Computed values

trigonal YGaN2 (space group P3m1) was studied in PBEsol (remark: doubtful), where its low-frequency dielectric constant equals 14.4. MgHgCd (space group Amm2) was studied in r²SCAN, from the optical spectrum, where its Drude plasma frequency equals 6.80 eV. Within PBE, tetragonal NaLiSi (space group P4/nmm) is found to have a volume of 22.5 Å³/atom. Within r²SCAN+rVV10, monoclinic Mg(HSO4)F (space group Cc) is found to have a magnetization M of 0.00 Bohr magnetons per atom.